First-principles data

r2SCAN+D3(BJ) gives aluminum telluride (AlTe) (space group R-3m, rhombohedral) (started as C2/m) a mass density of 4.096 g/cm^3, an average nearest-neighbor distance ⟨dNN⟩ of 2.608 angstrom, a cell length a of 4.092 angstrom, a lattice parameter c of 25.93 angstrom and a shortest Al nearest-neighbor distance of 2.541 angstrom. r2SCAN+rVV10 gives a-Si–Li–Al–Sr–O (20.3 at.% Si, 9.3 at.% Li, 6.1 at.% Al, 4.9 at.% Sr and 59.3 at.% O) (remark: a learned potential made the glass) a ρ of 2.76 g/cm^3. r2SCAN gives C15 ZrFe2 (space group Fd-3m) a mass density of 7.53 g/cm^3, an energy relative to competing phases of -80 meV per atom, an E_coh of 5.21 eV atom⁻¹ and a DOS at EF of 0.60 per eV per atom. Experimentally, it has a density of 7.7 g/cm³. r2SCAN predicts that amorphous Co73Y19Hf8 (remark: a learned potential made the glass) has a ρ of 8.104 g/cm^3 and a ΔE_form of -0.020 eV atom⁻¹. r2SCAN gives indium telluride (In2Te) (space group P-3m1, trigonal) a mass density of 5.54 g/cm^3, an E_coh of 2.61 eV atom⁻¹ and a DOS at EF of 0.21 per eV per atom. In experiments on In2Te (phase not stated), the density is 6.47 g/cm³. r2SCAN gives Co5Ir4 intermetallic (space group Cmcm, orthorhombic) a mass density of 15.74 g/cm^3, an energy relative to competing phases of 33 meV per atom, an E_coh of 5.76 eV atom⁻¹ and a DOS at EF of 0.69 per eV per atom. r2SCAN+rVV10 predicts that a-Hf–Ge–O (24.7 at.% Hf, 8.7 at.% Ge and 66.7 at.% O) (remark: a learned potential made the glass) has a ρ of 8.18 g/cm^3. r2SCAN gives terbium hydride (TbH3) (space group Pm-3n, cubic) a mass density of 7.60 g/cm^3 and an energy relative to competing phases of 62 meV per atom. Experimentally, TbH3 (hexagonal, P-3c1) has a density of 6.81 g/cm³. r2SCAN+rVV10 gives amorphous Sb27Si12Se61 (remark: a learned potential made the glass) a ρ of 4.587 g/cm^3, an elastic modulus (E) of 16.900 GPa, an average CN of 2.593, an average bond length of 2.517 angstrom and a ΔE_form of -0.270 eV atom⁻¹. r2SCAN predicts that FePt2Sn4 intermetallic (space group R-3m, rhombohedral) has a mass density of 10.4 g/cm^3. r2SCAN+rVV10 gives palladium selenide (Pd2Se3) (space group Pmmn, orthorhombic) a mass density of 6.30 g/cm^3, an energy relative to competing phases of 35 meV per atom and an E_coh of 3.69 eV atom⁻¹. r2SCAN gives thortveitite-type Ca2As2O7 a mass density of 3.59 g/cm^3, an energy relative to competing phases of 9 meV per atom and an E_coh of 4.98 eV atom⁻¹. r2SCAN gives Hf4TiRh5 intermetallic (space group P4/mmm, tetragonal) (remark: elastically unstable) a mass density of 12.7 g/cm^3. r2SCAN predicts that palladium boride (Pd3B2) (space group Pmn2_1, orthorhombic) (no spin) has a mass density of 9.12 g/cm^3, an E_coh of 5.13 eV atom⁻¹ and a DOS at EF of 0.24 per eV per atom. r2SCAN gives AgZn2BO4 (space group I-42m, tetragonal) a mass density of 6.25 g/cm^3, an energy relative to competing phases of 45 meV per atom and an E_coh of 4.52 eV atom⁻¹. r2SCAN+rVV10 predicts that rubidium bismuth niobium oxide (RbBi5Nb4O18) (space group Cm, monoclinic) has a mass density of 7.70 g/cm^3, an energy relative to competing phases of 7 meV per atom and an E_coh of 5.53 eV atom⁻¹. r2SCAN+rVV10 gives copper hafnium ruthenium sulfide (Cu2HfRuS5) (space group I-4, tetragonal) a mass density of 5.94 g/cm^3, an energy relative to competing phases of 70 meV per atom, an E_coh of 4.97 eV atom⁻¹ and a DOS at EF of 0.58 per eV per atom. PBEsol gives cobalt palladium selenide (CoPd2Se2) (space group Ibam, orthorhombic) a mass density of 9.32 g/cm^3, an energy relative to competing phases of -41 meV per atom and a DOS at EF of 0.59 per eV per atom. r2SCAN gives CaBi2SiO6 (space group P21/m) a mass density of 6.91 g/cm^3, an energy relative to competing phases of 21 meV per atom and an E_coh of 5.10 eV atom⁻¹. r2SCAN predicts that Y3GeO7 (space group C222_1, orthorhombic) has a mass density of 5.41 g/cm^3, an energy relative to competing phases of 92 meV per atom and an E_coh of 6.38 eV atom⁻¹. r2SCAN gives gallium aluminum telluride (GaAlTe3) (space group Cc, monoclinic) a mass density of 4.93 g/cm^3, an energy relative to competing phases of 7 meV per atom and an E_coh of 3.12 eV atom⁻¹. PBEsol gives V3Sn intermetallic (space group Cmcm, orthorhombic) a mass density of 7.53 g/cm^3, an energy relative to competing phases of 43 meV per atom and a DOS at EF of 0.92 per eV per atom. r2SCAN predicts that hexagonal Laves phase MgCo2 has a mass density of 5.97 g/cm^3 and an E_coh of 3.70 eV atom⁻¹. r2SCAN gives RbGeP (space group R3m, rhombohedral) a mass density of 3.886 g/cm^3, an average nearest-neighbor distance ⟨dNN⟩ of 2.771 angstrom, a cell length a of 3.771 angstrom, a lattice parameter c of 19.68 angstrom and an avg. NN distance at the Rb site (7 neighbors) of 3.520 angstrom.